First-principles data

## cubic CoPdSi (F-43m)
r2SCAN results
cell volume: 162.7 Å³
number of atoms in the cell: 12
volume per atom: 13.56 Å³